SOGGA run on ordered InAs₀.₈Sb₀.₂ (I-4m2) finished: lowest ω_opt(Γ) (< 0 if imaginary) = 31.00 cm⁻¹
PET-MAD-S 1.6 (machine-learned potential) run on Al₂In₂NP₃ (P3m1) finished: lowest ω_opt(Γ) (< 0 if imaginary) = 63.58 cm⁻¹
DFT (PBEsol) run on SrO2 (Immm), at 5 GPa finished: lowest ω_opt(Γ) (< 0 if imaginary) = 199.7 cm⁻¹
DFT (PBEsol) run on ORb₂Se₂Zn₂ (C2/m) finished: lowest ω_opt(Γ) (< 0 if imaginary) = 68.02 cm⁻¹, relative permittivity εr (electronic contribution, averaged over directions) = 4.916, isotropically averaged refractive index n(λ → ∞) = 2.217
hybrid DFT (HSE06) run on PtRh₄ (I4/m), same cell size and shape as Rh₄Ni finished: lowest ω_opt(Γ) (< 0 if imaginary) = 182.8 cm⁻¹
DFT (r2SCAN) run on FePd₅Ru₂ (I4/mmm) (remark: not the ground state; doubtful) finished: lowest ω_opt(Γ) (< 0 if imaginary) = 97.00 cm⁻¹
vdW-DF-cx run on SO2Cl2 (Fdd2), at 2 GPa finished: lowest ω_opt(Γ) (< 0 if imaginary) = -42.23 cm⁻¹
SevenNet-0 (machine-learned potential) run on NiPbY (P6₃/mmc) finished: lowest ω_opt(Γ) (< 0 if imaginary) = -71.98 cm⁻¹
r2SCAN+rVV10 run on β-F₂Kr finished: lowest ω_opt(Γ) (< 0 if imaginary) = 32.27 cm⁻¹
DFT (PBEsol) run on IrPTi (P-62m) finished: lowest ω_opt(Γ) (< 0 if imaginary) = 69.01 cm⁻¹
PET-OMat-S (machine-learned potential) run on AgCuMg₃Y₃Zn (P-6) finished: lowest ω_opt(Γ) (< 0 if imaginary) = 79.94 cm⁻¹
MACE-MPA-0 (machine-learned potential) run on CdIrSr₂ (Cm), +2.25% biaxial strain in (001), no Poisson relaxation finished: lowest ω_opt(Γ) (< 0 if imaginary) = 68.57 cm⁻¹
DFT (PBEsol) run on ZnIn2S2Se2 (P1), at 4 GPa finished: lowest ω_opt(Γ) (< 0 if imaginary) = 70.01 cm⁻¹
MACE-MPA-0 (machine-learned potential) run on CdSSe₄Zn₄ (R3m) finished: lowest ω_opt(Γ) (< 0 if imaginary) = 29.31 cm⁻¹
DFT (PBEsol) run on CdNaS₂Tl (C2/m) finished: lowest ω_opt(Γ) (< 0 if imaginary) = 31.25 cm⁻¹
DFT (r2SCAN) run on C₂TiW₂ (Immm) finished: lowest ω_opt(Γ) (< 0 if imaginary) = 154.6 cm⁻¹
rVV10 run on 2H-CrS₂ finished: lowest ω_opt(Γ) (< 0 if imaginary) = 24.66 cm⁻¹
hybrid DFT (HSE06) run on Cd₃SSe₃TeZn₂ (Cm), uniaxial [010] strain of +2% finished: lowest ω_opt(Γ) (< 0 if imaginary) = 36.78 cm⁻¹
hybrid DFT (HSE06) run on InAl2B2N5 (Imm2), +3% uniaxial strain along [001] finished: lowest ω_opt(Γ) (< 0 if imaginary) = 133.6 cm⁻¹
SevenNet-0 (machine-learned potential) run on Al₄Ir₆TaV (I4/mmm), under uniaxial strain of +2.4% in the [001] direction, other dimensions fixed finished: lowest ω_opt(Γ) (< 0 if imaginary) = 18.95 cm⁻¹
DFT (r2SCAN) run on AgGeSn (F-43m) finished: lowest ω_opt(Γ) (< 0 if imaginary) = 83.10 cm⁻¹
DFT (PBEsol) run on wurtz-stannite Ag₂CdS₄Si, ε_biax = +1.2% in the (010) plane finished: lowest ω_opt(Γ) (< 0 if imaginary) = 34.06 cm⁻¹
DFT (PBEsol) run on Al₅NbRh₄ (P4/mmm) finished: lowest ω_opt(Γ) (< 0 if imaginary) = 78.04 cm⁻¹, ρph(300 K) in the ab plane = 11.24 μΩ·cm, phonon-limited electrical resistivity ρc at room temperature = 14.75 μΩ·cm, electron-phonon mass enhancement parameter λ = 0.197, electronic mean free path ℓ at room temperature = 19.13 nm
DFT (r2SCAN) run on BGa₂InP₄ (R3m), +1% biaxial strain in (0001), no Poisson relaxation finished: lowest ω_opt(Γ) (< 0 if imaginary) = 55.45 cm⁻¹
r2SCAN+D3(BJ) run on monoclinic benzene (C₆H₆), at p = 1.5 GPa finished: lowest ω_opt(Γ) (< 0 if imaginary) = 53.12 cm⁻¹
SevenNet-0 (machine-learned potential) run on AsCoTe (Pmn2₁) finished: lowest ω_opt(Γ) (< 0 if imaginary) = 66.54 cm⁻¹
DFT (PBEsol) run on Ca3WO6 (P21/c) finished: lowest ω_opt(Γ) (< 0 if imaginary) = 73.09 cm⁻¹
rev-vdW-DF2 run on PdV (Pmma) finished: lowest ω_opt(Γ) (< 0 if imaginary) = 73.23 cm⁻¹
DFT (r2SCAN) run on Ga4P3Sb (Amm2) finished: lowest ω_opt(Γ) (< 0 if imaginary) = 53.35 cm⁻¹, mean κ_lat (T = 300 K) = 28.15 W/m·K, orientation-averaged phonon thermal conductivity at room temperature for isotopically pure material = 29.16 W/m·K
DFT (r2SCAN) run on Li₅O₅Ta (C2/m) finished: lowest ω_opt(Γ) (< 0 if imaginary) = 113.8 cm⁻¹
rVV10 run on BCl₂F (Cmcm), at p = 6 GPa finished: lowest ω_opt(Γ) (< 0 if imaginary) = 76.53 cm⁻¹
DFT (PBEsol) run on AgCuHgSiS4 (I-4) finished: lowest ω_opt(Γ) (< 0 if imaginary) = 32.87 cm⁻¹, mean κ_lat (T = 300 K) = 1.088 W/m·K, phonon thermal conductivity κph in the plane normal to c at room temperature = 1.235 W/m·K, orientation-averaged phonon thermal conductivity at room temperature for isotopically pure material = 1.092 W/m·K